First-principles data

## calcium zinc bismuth nitride Ca2ZnBiN (P4/mmm, no. 123)
r²SCAN results
average Ca Bader charge: 1.40 e
average Zn Bader charge: 0.62 e
average Bi Bader charge: -1.67 e
average N Bader charge: -1.74 e